We ran r2SCAN on the Si 2p XPS peak of tribarium silicate (Ba3SiO5) [I4/mcm] (reference: silicon, in space group 227) and found that its electron binding energy with the valence band edge Ev taken as zero is 99.60 eV, its XPS chemical shift is 0.81 eV, its initial-state contribution to the binding energy shift is -1.15 eV and its core-level shift due to final-state effects is 1.96 eV.
When the As 3d XPS peak of cadmium diarsenide (CdAs2) [I4122] (reference: arsenic, in space group 166) is calculated with r2SCAN, the electron binding energy with the valence band edge Ev taken as zero is 40.50 eV, the XPS chemical shift is -1.20 eV, the initial-state contribution to the binding energy shift is -1.36 eV and the core-level shift due to final-state effects is 0.16 eV.
We ran HSE06 on the O 1s XPS peak of crednerite CuMnO2 and found that its electron binding energy with the valence band edge Ev taken as zero is 528.49 eV.
We ran HSE06 on the O 1s XPS peak of MgO2Zn [Pmc21] and found that its electron binding energy with the valence band edge Ev taken as zero is 526.74 eV.
When the Zn 2p XPS peak of Be2S3Zn [Fdd2] (reference: zinc, in space group 194) is calculated with r2SCAN, the electron binding energy with the valence band edge Ev taken as zero is 1020.83 eV, the XPS chemical shift is -0.97 eV, the initial-state contribution to the binding energy shift is -2.19 eV and the core-level shift due to final-state effects is 1.22 eV.
When the Nb 3d XPS peak of Nb3O6Ti [R-3] (reference: niobium, in space group 229) is calculated with r2SCAN, the electron binding energy with the valence band edge Ev taken as zero is 204.05 eV, the XPS chemical shift is 1.75 eV, the initial-state contribution to the binding energy shift is 1.12 eV and the core-level shift due to final-state effects is 0.63 eV.
When the O 1s XPS peak of GeO16Sn7 [Immm] (reference: IrO2, in space group 136) is calculated with r2SCAN, the electron binding energy with the valence band edge Ev taken as zero is 528.64 eV, the XPS chemical shift is -1.36 eV, the initial-state contribution to the binding energy shift is -3.04 eV and the core-level shift due to final-state effects is 1.67 eV.
When the O 1s XPS peak of monoclinic tungstia [P21/c] is calculated with HSE06, the electron binding energy with the valence band edge Ev taken as zero is 526.76 eV.
We ran r2SCAN on the S 2p XPS peak of S3Sb8Se9 [P-1] (reference: 2H-TaS2, in space group 194) and found that its electron binding energy with the valence band edge Ev taken as zero is 160.81 eV, its XPS chemical shift is 0.00 eV, its initial-state contribution to the binding energy shift is 0.03 eV and its core-level shift due to final-state effects is -0.03 eV.
When the Hf 4f7/2 XPS peak of hafnium(IV) silicate (HfSiO4) [I41/amd] is calculated with HSE06, the electron binding energy with the valence band edge Ev taken as zero is 13.82 eV.
We ran HSE06 on the Bi 4f7/2 core level of Bi2In4S9 [P21/m] and found that its electron binding energy with the valence band edge Ev taken as zero is 155.82 eV.
When the O 1s core level of Bi2MgO6 [P42/mnm] (reference: IrO2, in space group 136) is calculated with r2SCAN, the electron binding energy with the valence band edge Ev taken as zero is 527.54 eV, the XPS chemical shift is -2.46 eV, the initial-state contribution to the binding energy shift is -2.97 eV and the core-level shift due to final-state effects is 0.51 eV.
When the Ba 3d5/2 XPS peak of barium metaniobate (BaNb2O6) [Pbam] is calculated with HSE06, the electron binding energy with the valence band edge Ev taken as zero is 773.14 eV.
We ran r2SCAN on the Si 2p XPS peak of zinc orthosilicate phase II (reference: silicon, in space group 227) and found that its electron binding energy with the valence band edge Ev taken as zero is 99.43 eV, its XPS chemical shift is 0.64 eV, its initial-state contribution to the binding energy shift is -1.47 eV and its core-level shift due to final-state effects is 2.11 eV.
When the Zr 3d XPS peak of O24P6SrZr4 [R-3] (reference: zirconium, in space group 194) is calculated with r2SCAN, the electron binding energy with the valence band edge Ev taken as zero is 180.33 eV, the XPS chemical shift is 1.53 eV, the initial-state contribution to the binding energy shift is -1.17 eV and the core-level shift due to final-state effects is 2.70 eV.
We ran r2SCAN on the Mg 2p core level of wurtzite MgSe [P63mc] (reference: magnesium, in space group 194) and found that its electron binding energy with the valence band edge Ev taken as zero is 49.19 eV, its XPS chemical shift is -0.31 eV, its initial-state contribution to the binding energy shift is -1.76 eV and its core-level shift due to final-state effects is 1.45 eV.
We ran r2SCAN on the S 2p XPS peak of Cu2Ga2S3Se [C2] (reference: 2H-TaS2, in space group 194) and found that its electron binding energy with the valence band edge Ev taken as zero is 162.42 eV, its XPS chemical shift is 1.61 eV, its initial-state contribution to the binding energy shift is 1.07 eV and its core-level shift due to final-state effects is 0.53 eV.
We ran r2SCAN+U on the Fe 2p3/2 XPS peak of lanthanum orthoferrite (LaFeO3) and found that its electron binding energy with the valence band edge Ev taken as zero is 711.55 eV.
We ran HSE06 on the O 1s XPS peak of GaInO3 II and found that its electron binding energy with the valence band edge Ev taken as zero is 526.71 eV.
We ran HSE06 on the O 1s core level of wolframite-type NiMoO4 [P2/c] and found that its electron binding energy with the valence band edge Ev taken as zero is 526.86 eV.
We ran HSE06 on the Pb 4f7/2 XPS peak of lead chloroiodide (PbICl) [Pnma] and found that its electron binding energy with the valence band edge Ev taken as zero is 135.48 eV.
When the As 3d5/2 XPS peak of CuAu-ordered AsGa2Sb is calculated with HSE06, the electron binding energy with the valence band edge Ev taken as zero is 40.38 eV.
When the S 2p XPS peak of MgRbS3Sm [P21/m] (reference: 2H-TaS2, in space group 194) is calculated with r2SCAN, the electron binding energy with the valence band edge Ev taken as zero is 160.02 eV, the XPS chemical shift is -0.79 eV, the initial-state contribution to the binding energy shift is -1.85 eV and the core-level shift due to final-state effects is 1.06 eV.
We ran HSE06 on the Cu 2p3/2 XPS peak of Cu4FeGe2S7 [C2] and found that its electron binding energy with the valence band edge Ev taken as zero is 929.53 eV.
We ran HSE06 on the As 3d5/2 core level of stibioclaudetite (SbAsO3) [P21/c] and found that its electron binding energy with the valence band edge Ev taken as zero is 41.31 eV.
We ran HSE06 on the C 1s XPS peak of zinc carbodiimide (ZnCN2) [I-42d] and found that its electron binding energy with the valence band edge Ev taken as zero is 284.54 eV.
We ran r2SCAN+U on the Al 2p3/2 core level of NiAl2O4 [Imma] and found that its electron binding energy with the valence band edge Ev taken as zero is 74.09 eV.
When the O 1s XPS peak of Ge3O8Zn2 [P4332] (reference: IrO2, in space group 136) is calculated with r2SCAN, the electron binding energy with the valence band edge Ev taken as zero is 528.65 eV, the XPS chemical shift is -1.35 eV, the initial-state contribution to the binding energy shift is -3.23 eV and the core-level shift due to final-state effects is 1.88 eV.
We ran HSE06 on the Ag 3d5/2 core level of BaAgSeF [P4/nmm] and found that its electron binding energy with the valence band edge Ev taken as zero is 365.45 eV.
When the O 1s XPS peak of vanadium(IV) oxide (VO2) [Pmma] is calculated with r2SCAN+U, the electron binding energy with the valence band edge Ev taken as zero is 528.72 eV.
When the Y 3d XPS peak of yttrium oxytungstate (Y2WO6) [P2/c] (reference: yttrium, in space group 194) is calculated with r2SCAN, the electron binding energy with the valence band edge Ev taken as zero is 154.78 eV, the XPS chemical shift is -1.02 eV, the initial-state contribution to the binding energy shift is -3.35 eV and the core-level shift due to final-state effects is 2.33 eV.
When the S 2p XPS peak of AgCu2PS4 [Pmn21] (reference: 2H-TaS2, in space group 194) is calculated with r2SCAN, the electron binding energy with the valence band edge Ev taken as zero is 162.47 eV, the XPS chemical shift is 1.66 eV, the initial-state contribution to the binding energy shift is 1.13 eV and the core-level shift due to final-state effects is 0.53 eV.